{"formula": "rhombohedral AlScFe2O6", "sg": "R3", "xc": "GGA-PBEsol", "net magnetic moment [μB per formula unit]": 0.00}